compound; space group; method; result
NaZnBe2F8; C2/m; r²SCAN; "energy above hull 65 meV/atom; cohesive energy 4.29 eV/atom; states at Fermi level 0.34 per eV per atom; unenhanced Sommerfeld coefficient 9.6 mJ/(mol K²); density 3.07 g/cm³"
SrCoZnGe2 (strontium cobalt zinc germanide); I-4m2, tetragonal; r²SCAN; "energy above hull 66 meV/atom; cohesive energy 3.50 eV/atom; states at Fermi level 0.26 per eV per atom; unenhanced Sommerfeld coefficient 3.10 mJ/(mol K²); density 6.26 g/cm³"
Y5Rh2O12; C2/m; r²SCAN; "energy above hull 0.0 meV/atom; cohesive energy 6.32 eV/atom; states at Fermi level 0.25 per eV per atom; unenhanced Sommerfeld coefficient 11.4 mJ/(mol K²); density 5.63 g/cm³"
Ti4V2N3S3; C2/c, monoclinic; r²SCAN; "energy above hull 134 meV/atom; cohesive energy 5.83 eV/atom; states at Fermi level 0.45 per eV per atom; unenhanced Sommerfeld coefficient 12.8 mJ/(mol K²); density 4.99 g/cm³"
Ba-Ni-Sn compound BaNi2Sn2; P4/nmm, tetragonal; r²SCAN; "energy above hull 86 meV/atom; cohesive energy 3.93 eV/atom; states at Fermi level 0.67 per eV per atom; unenhanced Sommerfeld coefficient 7.95 mJ/(mol K²); density 7.37 g/cm³; formation energy with spin-orbit coupling -0.361 eV/atom"
Zr2BN; Cmcm, orthorhombic; r²SCAN; "energy above hull 45 meV/atom; cohesive energy 6.96 eV/atom; states at Fermi level 0.30 per eV per atom; unenhanced Sommerfeld coefficient 2.88 mJ/(mol K²); density 6.68 g/cm³"
Sc-Zr-Al compound Sc3ZrAl8; P3m1, trigonal; r²SCAN; "energy above hull 10 meV/atom; cohesive energy 4.42 eV/atom; states at Fermi level 0.50 per eV per atom; unenhanced Sommerfeld coefficient 14.3 mJ/(mol K²); density 3.43 g/cm³"
MgSn; R-3m; r²SCAN; "energy above hull 104 meV/atom; cohesive energy 2.58 eV/atom; states at Fermi level 0.26 per eV per atom; unenhanced Sommerfeld coefficient 1.24 mJ/(mol K²); density 4.95 g/cm³; formation energy with spin-orbit coupling -0.091 eV/atom"
Zr4ON; I41md, tetragonal; r²SCAN; "energy above hull 20 meV/atom; cohesive energy 6.73 eV/atom; states at Fermi level 0.40 per eV per atom; unenhanced Sommerfeld coefficient 5.70 mJ/(mol K²); density 6.81 g/cm³"
Mg4Ir2B3 (magnesium iridium boride); C2/m, monoclinic; r²SCAN; "energy above hull 0.0 meV/atom; cohesive energy 4.81 eV/atom; states at Fermi level 0.27 per eV per atom; unenhanced Sommerfeld coefficient 5.76 mJ/(mol K²); density 6.66 g/cm³; formation energy with spin-orbit coupling -0.398 eV/atom"
Sr4Ir6O19 (strontium iridium oxide); I23, cubic; r²SCAN; "energy above hull 0.0 meV/atom; cohesive energy 5.14 eV/atom; states at Fermi level 0.20 per eV per atom; unenhanced Sommerfeld coefficient 13.6 mJ/(mol K²); density 7.53 g/cm³; formation energy with spin-orbit coupling -1.582 eV/atom"
MgHfAs2 (magnesium hafnium arsenide); R-3m, rhombohedral; r²SCAN; "energy above hull 0.0 meV/atom; cohesive energy 4.39 eV/atom; states at Fermi level 0.15 per eV per atom; unenhanced Sommerfeld coefficient 1.40 mJ/(mol K²); density 7.13 g/cm³; formation energy with spin-orbit coupling -0.932 eV/atom"
LaMgPt4; F-43m; r²SCAN; "energy above hull 22 meV/atom; cohesive energy 5.69 eV/atom; states at Fermi level 0.40 per eV per atom; unenhanced Sommerfeld coefficient 5.70 mJ/(mol K²); density 13.99 g/cm³; formation energy with spin-orbit coupling -0.940 eV/atom"
Sc-Mg-Zn compound ScMg14Zn; P4/mmm, tetragonal; r²SCAN; "energy above hull 62 meV/atom; cohesive energy 1.83 eV/atom; states at Fermi level 0.41 per eV per atom; unenhanced Sommerfeld coefficient 15.5 mJ/(mol K²); density 2.13 g/cm³"
Ir-Ag-Zn compound IrAgZn2; Fm-3m, cubic; r²SCAN; "energy above hull 93 meV/atom; cohesive energy 3.36 eV/atom; states at Fermi level 0.32 per eV per atom; unenhanced Sommerfeld coefficient 3.04 mJ/(mol K²); density 12.47 g/cm³; formation energy with spin-orbit coupling -0.118 eV/atom"
Ba-Cu-Zn compound BaCu3Zn2; Cmcm, orthorhombic; r²SCAN; "energy above hull 3 meV/atom; cohesive energy 2.91 eV/atom; states at Fermi level 0.42 per eV per atom; unenhanced Sommerfeld coefficient 6.00 mJ/(mol K²); density 6.98 g/cm³"